Crystal & Symmetry & Case & Theory & Remark & Result & experiment \\
\hline
tetragonal nickel copper antimonide (Ni$_5$CuSb$_2$) & I4/mmm, #139 & - & r2SCAN & - & volume-normalized absorption cross section of a small nanosphere in water (400–700 nm) 20 μm²/μm³; volume-normalized absorption cross section of a small nanosphere in water (700–1350 nm) 4.7 μm²/μm³ & - \\
rhombohedral Ga3 O7 P1 & R3m, #160 & - & r2SCAN & - & static k value 8.8 & - \\
AgGa5Se4S4 & P-42m & - & r2SCAN & signs depend on the cell's orientation & linear electro-optic coefficient r$_{63}$ -2.93 pm/V; linear electro-optic coefficient r$_{41}$ -2.65 pm/V & - \\
triclinic sodium molybdate & P$\bar{1}$, #2 & - & HSE06 & - & calculated direct gap E$_g$^dir 6.02 eV; calculated band-gap energy (incl. SOC) 6.02 eV & Na2MoO4 (Fd-3m): optical gap = 4.57 eV (absorption edge from [F(R)hv]^2 plot, UV-Vis diffuse reflectance) \\
tetragonal Y-Pd-Au-Ga compound Y$_2$PdAu$_3$Ga$_4$ & P$\bar{4}$m2, #115 & neutral antisite Au on the Y sublattice, supercell size: 30 atoms, reference: pure elements & SevenNet-0 (machine-learned potential) & doubtful: it relaxed to a cell whose proportions differ from the given one's by over 8% & E$_{form}$ 2.63 eV & - \\
tetragonal potassium indium tin chloride (KInSnCl$_4$) & I4mm, #107 & - & HSE06 & - & calculated E$_{gap}$ 2.14 eV & - \\
ReO3-type aluminium fluoride & - & - & r2SCAN & - & Bader volume averaged over Al sites 3.0 Å^3; Bader volume averaged over F sites 13.9 Å^3 & - \\
orthorhombic Ga2 S1 Se2 & Imm2, #44 & - & PET-OMat-S (machine-learned potential) & - & lowest zone-centre optic mode frequency (negative when imaginary) 83.06 1/cm; orientation-averaged phonon thermal conductivity at 300 K 7.451 W/m-K; directionally averaged lattice thermal conductivity at 300 K without isotope scattering 7.626 W/m-K & - \\
tetragonal Ni-Ga compound Ni$_8$Ga & I4/mmm, #139 & - & r2SCAN & - & aggregate shear-wave velocity V$_S$ 3.197 km/s; θ$_D$ from the mean sound velocity 481.8 K & - \\
HgZnS2 & P-4m2 & - & r2SCAN & signs depend on the cell's orientation & linear electro-optic coefficient r$_{51}$ 11.2 pm/V; linear electro-optic coefficient r$_{13}$ 4.65 pm/V & - \\
tetragonal Ge4 Mn2 O12 Zr1 & P4/nbm, #125 & - & r²SCAN+U shifted to the HSE06 gap & - & ordinary refractive index at 589 nm 1.89; refractive index at 589 nm for light polarized along c 1.90 & - \\
Co3Si & Fm-3m & - & HSE06 & - & calculated E$_{gap}$ 0.00 eV & Co3Si (phase not stated): band gap = 0 eV (metallic, no gap) \\
tetragonal Zr-Zn-Al compound Zr$_6$ZnAl & P4/mmm, #123 & - & r2SCAN & - & unscreened free-carrier plasma energy ħω_p 3.40 eV; lowest bulk plasmon energy 16.12 eV; LSPR quality factor −ε′/ε″ (λ = 633 nm) 0.15; solar absorptance α$_s$ (opaque) 38 %; T$_{lum}$ (film thickness 10 nm) 22 %; hyperbolic window width 0.00 eV & - \\
tetragonal lithium yttrium silicide (LiYSi) & P4/nmm, #129 & - & vdW-DF-cx & - & formation energy per atom -0.60 eV per atom & - \\
cubic potassium manganese fluoride (K$_6$MnF$_8$) & Fm$\bar{3}$m, #225 & - & r²SCAN+U & - & E above hull 14 meV per atom; volumetric mass density 2.55 g/cc & - \\
ZrO$_2$–largely disordered Pb$_3$Ti interface & - & - & r²SCAN with HSE06 band edges & a learned potential made the glass; doubtful & hole barrier height 4.06 eV & - \\
rhombohedral Al2 B2 Ca1 O7 & R32, #155 & - & r2SCAN & - & shear modulus μ 34.7 GPa; modulus of elasticity in tension 93.5 GPa; Poisson ratio (ν) 0.35; volumetric mass density 2.41 g/cc; B 100 GPa; universal anisotropy 4.3 & - \\
monoclinic Cr2 Mn1 S1 Se3 & Cm, #8 & - & r2SCAN & - & E above hull 30 meV per atom; cohesive energy per atom 3.89 eV per atom; volumetric mass density 5.12 g/cc & - \\
tetragonal Cd1 Ge1 Hg1 Se4 & I$\bar{4}$, #82 & - & r²SCAN+rVV10 & - & n(Ge 4p) per atom summed over filled states 2.3; n(Se 4p) per atom summed over filled states 4.7; centroid of the occupied Se 4p PDOS (E$_{VBM}$ = 0) -2.22 eV & - \\
monoclinic B1 Br3 O7 Pb7 & C2/c, #15 & - & rev-vdW-DF2 & - & formation energy per atom -1.39 eV per atom & - \\
tetragonal manganese palladium antimonide (MnPd$_3$Sb) & P4/mmm, #123 & - & r2SCAN & - & manganese 3d density of states at the Fermi energy per eV per manganese atom 0.43; palladium 4d density of states at the Fermi energy per eV per palladium atom 0.48; antimony 5s density of states at the Fermi energy per eV per antimony atom 0.049; antimony 5p density of states at the Fermi energy per eV per antimony atom 0.83 & - \\
cubic cesium thallium rhodium fluoride (Cs$_2$TlRhF$_6$) & Fm$\bar{3}$m, #225 & - & PBEsol & - & formation energy per atom -2.13 eV per atom & - \\
cubic V-Mo-Al compound V$_6$MoAl & Pm$\bar{3}$, #200 & Sn atom occupying an Al lattice site, 1 of 4 replaced & HSE06 & - & average DOS within approximately ±0.4 eV of the Fermi level 0.681 states/eV per atom & - \\
orthorhombic Rh-In compound RhIn$_2$ & Cmc2$_1$, #36 & uniaxial strain ∥ [001]: +3%, transverse dimensions constant & MACE-MPA-0 (machine-learned potential) & - & lowest zone-centre optic mode frequency (negative when imaginary) 39.95 1/cm & - \\